First-principles data

| formula | symmetry | theory | remark | result |
|---|---|---|---|---|
| TaMo4 | I4/m | r²SCAN | - | M_tot 0.00 μB per formula unit |
| Ga2Rb2Se3 | #12 | r2SCAN+rVV10 | - | net magnetic moment 0.00 μB/formula unit |
| FLi3O2 | #194 | rev-vdW-DF2 | - | net moment per formula unit 0.00 μB |
| Ge3O8V | #71 | r²SCAN | another spin order may be lower | total magnetic moment 1.00 μB per formula unit |
| Cr3TeIBr6 | P3m1 | r2SCAN+rVV10 | - | magnetic moment 9.00 μB/formula unit |
| B3Co4 | #15 | r²SCAN | other calculations of this phase find no net moment | magnetic moment 3.80 μB/formula unit |
| InPtS4 | #147 | r2SCAN+rVV10 | - | magnetic moment 0.00 μB/formula unit |
| BaFe2LuO5 | #123 | HSE06 | another spin order may be lower | magnetic moment per formula unit 8.97 μB |
| LiCrGe2O6 | P21/c | vdW-DF2 | in its own antiferromagnetic order | M_tot 0.00 μB per formula unit |
| Mg2PtRu3Ta2 | #224 | PBE | - | M_tot 0.00 μB per formula unit |
| MnPd | #123 | MVS | - | total spin moment 0.00 μB per formula unit |
| Bi5La8Pb | #82 | r2SCAN+rVV10 | - | total magnetic moment 4.70 μB/formula unit |
| HfO6V2 | #60 | HSEsol | the magnetic order is undecided | magnetic moment 2.00 μB/formula unit |
| marcasite-type MnSb2 | - | r2SCAN+rVV10 | - | total magnetic moment 0.00 μB per formula unit |
| BiClMn2 | #99 | RPBE | - | net moment 0.00 μB/formula unit |
| B6MgO18SnSr6 | #148 | r²SCAN | - | magnetic moment 0.00 μB per formula unit |
| Ag6InSb | #25 | r²SCAN | - | magnetic moment 0.00 μB per formula unit |
| Co2La | #191 | PBEsol+SOC | other calculations of this phase find no net moment | magnetic moment 1.30 μB/formula unit |
| AuB2Cr2 | #119 | r²SCAN | - | total magnetic moment per formula unit 0.00 μB |
| O6SV2 | #136 | PBE+U | another spin order may be lower | magnetic moment per formula unit 2.00 μB |
| AsSi3Zr2 | #63 | r²SCAN | - | net magnetic moment per f.u. 0.00 Bohr magnetons |
| Mn3As2 | P4/nmm | r²SCAN | - | total magnetic moment per formula unit 0.00 μB |
| A-site-ordered perovskite Cu3Mn4O12Y | #204 | r²SCAN | - | total spin moment per formula unit 10.0 μB |
| Eu2Ge2OS6Zn | #113 | revPBE | in its own antiferromagnetic order | total spin moment 0.00 μB per formula unit |